r2SCAN with HSE06 band edges predicts that K substituting for Si in 3C-silicon carbide (in the growth environment that most promotes this defect) has a formation energy with Fermi level in mid gap of 9.12 eV. r2SCAN with HSE06 band edges predicts that antisite Sc on the In sublattice in rhombohedral Sc3InS6 (R3) (in the growth environment that most promotes this defect) (remark: further charges may be stable) has a formation energy with Fermi level in mid gap of -0.10 eV. r2SCAN with HSE06 band edges gives a La vacancy in double perovskite lanthanum magnesium titanate (in the growth environment that most promotes this defect) (remark: further charges may be stable) a formation energy with Fermi level in mid gap of 0.96 eV. r2SCAN with HSE06 band edges predicts that interstitial H in kyanite-type Al2GeO5 (P-1) (in the growth that favours it most) has a formation energy with Fermi level in mid gap of 0.89 eV.